| crystal | space group | case | functional | DOS effective mass including valley degeneracy at room temperature [m0] | effective density of states N_eff at room temperature [×10¹⁹ per cm³] | calculated Seebeck coefficient S at room temperature and 1 × 10¹⁸ cm⁻³ [μV/K] | calculated maximum power factor S²σ at room temperature [μW/(cm K²)] | ε_inf | total dielectric constant (electronic + ionic) |
|---|---|---|---|---|---|---|---|---|---|
| LiNbO3-type O3SnZn | R3c, rhombohedral | n-type carriers | PBEsol on HSE06 bands | 0.24 | 0.29 | -270 | 3.2 | 4.20 | 17.0 |